Calculated properties

[r2SCAN+U] Bi3Mn4InO14 in R32: net spin moment = 0.0 μB per atom